First-principles data

1. Pt2TiGa (Pmmn): r²SCAN platinum 5d density of states at the Fermi energy per eV per platinum atom 0.31, titanium 3d density of states at the Fermi energy per eV per titanium atom 1.26, gallium 4s density of states at the Fermi energy per eV per gallium atom 0.043, gallium 4p density of states at the Fermi energy per eV per gallium atom 0.33